[HSE06 + spin-orbit coupling] CaCu₄As₂ (R3̄m, No. 166): intrinsic S at T = 300 K (DOS scattering model) = -10 μV K⁻¹, intrinsic S at T = 600 K (DOS scattering model) = -7 μV K⁻¹, intrinsic S at T = 900 K (DOS scattering model) = -6 μV K⁻¹